Computed values

r2SCAN+rVV10 with HSE06 band edges run on P3221 SiO2(10-10) on F-43m SiC(110) finished: Ev(film) - Ev(substrate) = -2.60 eV, Ec(film) - Ec(substrate) = 3.04 eV; vs experiment: the interface of SiO2 with SiC (3C): valence band offset 2.9 eV (SiC's edge is the higher); the interface of SiO2 with SiC (4H): conduction band offset 2.7 eV (SiO2's edge is the higher)
r2SCAN+rVV10 with HSE06 band edges run on F-43m SiGe(110) on Immm CsO(011) finished: Ev(film) - Ev(substrate) = 0.705 eV, Ec(film) - Ec(substrate) = -1.51 eV
r2SCAN+rVV10 with HSE06 band edges run on MgO(100) [Fm-3m]/YN(100) [Fm-3m] interface finished: Ev(film) - Ev(substrate) = -2.70 eV, Ec(film) - Ec(substrate) = 2.93 eV
r2SCAN+rVV10 with HSE06 band edges run on P-6m2 InSe(0001) on F-43m GaAs(111)B finished: Ev(film) - Ev(substrate) = -1.33 eV, Ec(film) - Ec(substrate) = -1.54 eV
r2SCAN+rVV10 with HSE06 band edges run on InI(001) [Cmcm]/CdAs2(100) [I4_122] interface finished: Ev(film) - Ev(substrate) = 0.0121 eV, Ec(film) - Ec(substrate) = 0.519 eV
r2SCAN+rVV10 with HSE06 band edges run on P42/nmc ZrO2(001) on Fm-3m GeTe(100) finished: Ev(film) - Ev(substrate) = -4.57 eV, Ec(film) - Ec(substrate) = 0.837 eV
r2SCAN+rVV10 with HSE06 band edges run on Cmcm AgCuS(010) on R-3m NaErS2(10-14) (remark: 4f levels left out) finished: Ev(film) - Ev(substrate) = -0.28 eV, Ec(film) - Ec(substrate) = -2.29 eV
r2SCAN+rVV10 with HSE06 band edges run on GaN(10-10) [P6_3mc]/MgTe2(100) [Pa-3] interface finished: Ev(film) - Ev(substrate) = -1.69 eV, Ec(film) - Ec(substrate) = -0.23 eV